YF3(010) covered by Sb(0001) | r²SCAN+rVV10 (remark: this method failed a lab check: a work of adhesion's change between two substrates) | work of interfacial separation per unit area: 0.24 J m-2 | work of adhesion (capped at twice the metal surface energy): 0.24 J m-2 | angle of contact: 102 degrees
tetragonal tin(IV) fluoride in #139, nickel on the tin site, in the growth that favours it most | r²SCAN+rVV10 with HSE06 band edges | formation energy at the VBM for charge state 0: 2.48 eV | formation energy at the VBM for charge state -1: 4.72 eV | formation energy at the VBM for charge state -2: 9.62 eV